DFT results

[r2SCAN] Cs2PbZnO4 [I-4]: magnetic moment = 0.00 μB per formula unit
[r2SCAN] orthorhombic RuTa2O7F [Cmmm]: magnetic moment = 0.00 μB per formula unit
[HSE06] tetragonal AlTaO4 [P-421m]: magnetic moment = 0.00 μB per formula unit
[r2SCAN+SOC] trigonal SrMgCo2Si2 [P-3m1] (remark: another spin order may be lower): magnetic moment = 1.09 μB per formula unit